compound & space group & method & result \\
\hline
Fe$_{2}$Ru$_{9}$Pd & P4/mmm, #123 & DFT-PBEsol & volume of the conventional unit cell (12 atoms) 155.6 Å³ \\
Zn$_{2}$P & Fm$\bar{3}$m, #225 & DFT (LDA) & unit cell volume (12 atoms) 193.8 Å³; volume per atom 16.15 Å³ \\